First-principles data

Crystal & Space group & Theory & Result \\
\hline
Cu$_5$Ta$_2$S$_8$ & #119 & r2SCAN+rVV10 & unit cell volume 579.6 Å³; number of formula units Z 2 \\
Nb4AuC2Sb & P-6m2 & DFT-r2SCAN & unit cell volume 123.7 Å³; number of atoms in the cell 8 \\